DFT results

Compound & Space group & Theory & Result \\
\hline
Na1 S3 U1 & P2$_1$/m & r2SCAN+rVV10 shifted to the HSE06 gap & calculated absorption onset energy minus bandgap 0.39 eV; direct absorption onset at α = 10 μm⁻¹ 2.96 eV; absorption coefficient at 589 nm from direct transitions 0.00 per μm; maximum theoretical PV efficiency for a 0.5-micrometer-thick absorber (direct absorption only) 12.7 % \\
Sc3MnSi3 & C2/m & r2SCAN & formation energy from the elements -0.8 eV/atom \\
C$_{24}$H$_{48}$N$_2$O$_2$ & P-1 & r2SCAN+rVV10 & average volume per atom 7 Å³ per atom \\
Cu2 Sb2 Sr1 & C2/m & r2SCAN & unscreened Drude plasma frequency ħω_p 2.07 eV; unscreened plasma energy (minimum over polarisation directions) 1.36 eV; energy of the lowest-lying plasmon 13.09 eV; opaque-surface solar absorptance α$_{sol}$ 49 %; daylight transmittance of a 10 nm film 23 %; spectral width of the hyperbolic regime 0.00 eV \\